Simulation summary

Within PBEsol, Mg2HgSe3 [Cc] is found to have a conventional cell volume of 648.6 Å³ and a number of formula units Z of 4.
NaReO4 [I41/a] was studied in HSE06, where its conventional cell volume equals 346.8 Å³, its number of formula units Z equals 4 and its volume per atom equals 14.45 Å³.
As2 B1 In3 P2 [Pmm2] was studied in GFN1-xTB (tight binding), where its conventional cell volume (8 atoms) equals 181.9 Å³ and its volume per atom equals 22.74 Å³.
Within r2SCAN, Ba2 Nb4 O7 [P4/mmm] is found to have a conventional cell volume of 378.8 Å³ and a number of formula units Z of 2.
Within PBEsol, Sc2PC2 [I4/mmm] is found to have a conventional cell volume (Z = 2) of 124.0 Å³.
As4 Cd1 Mg1 Sn2 [I-4] was studied in PET-OMat-S+D3(BJ) (machine-learned potential), where its conventional cell volume (16 atoms) equals 446.0 Å³.
Within PBEsol, CsKZn2Sb2 [P-3m1] is found to have a conventional cell volume of 197.2 Å³ and a number of formula units Z of 1.
Ge1 W1 [P4/nmm] was studied in MACE-MPA-0 (machine-learned potential), where its conventional cell volume equals 61.25 Å³ and its number of atoms in the cell equals 4.